{"formula": "In3BP4", "sg": "Pmm2, orthorhombic", "xc": "DFT (LDA)", "unit-cell volume [Å³]": 166.7, "number of atoms in the cell": 8, "volume per atom [Å³]": 20.84}
{"formula": "Ba2SrO3", "sg": "Fddd, orthorhombic", "xc": "DFT (r2SCAN)", "unit cell volume [Å³]": 1908, "number of atoms in the cell": 96}
{"formula": "Cs4PtPd", "sg": "R-3m, rhombohedral", "xc": "PET-OMat-S (machine-learned potential)", "unit-cell volume (hexagonal axes) [Å³]": 876.4, "number of atoms in the cell": 18}
{"formula": "TiSbSe4", "sg": "C2/m", "xc": "r2SCAN+D3(BJ)", "volume of the unit cell (12 atoms) [Å³]": 294.3}
{"formula": "Zr2IrAl3", "sg": "P6_3/mmc, hexagonal", "xc": "DFT (r2SCAN)", "unit cell volume [Å³]": 204.4, "number of atoms in the cell": 12, "volume per atom [Å³]": 17.03}
{"formula": "LaGdBi", "sg": "I4/mmm, tetragonal", "xc": "DFT (r2SCAN)", "volume of the unit cell (Z = 4) [Å³]": 399.4, "volume per atom [Å³]": 33.28}
{"formula": "Y3ScS4", "sg": "Pm-3m, cubic", "xc": "DFT-PBEsol", "unit cell volume [Å³]": 157.0, "number of formula units Z": 1, "volume per atom [Å³]": 19.62}
{"formula": "Ti4CoAg", "sg": "P4/mmm, tetragonal", "xc": "EAM (force field)", "remark": "doubtful: it relaxed to a cell whose proportions differ from the given one's by over 8%", "unit cell volume (Z = 1) [Å³]": 99.79}
{"formula": "LaZr3", "sg": "P4/mmm, tetragonal", "xc": "hybrid DFT (HSE06)", "unit-cell volume (Z = 1) [Å³]": 106.2, "volume per atom [Å³]": 26.54}
{"formula": "WC-type TaC", "sg": "P-6m2", "xc": "DFT-PBEsol", "unit cell volume (2 atoms) [Å³]": 22.68}
{"formula": "Ba3Si4Se", "sg": "Pnma, orthorhombic", "xc": "DFT (r2SCAN)", "volume of the unit cell [Å³]": 1017, "number of formula units Z": 4, "volume per atom [Å³]": 31.79}
{"formula": "Sc3GaAl2N6", "sg": "P3m1, trigonal", "xc": "r2SCAN+SOC", "unit cell volume [Å³]": 150.4, "number of atoms in the cell": 12}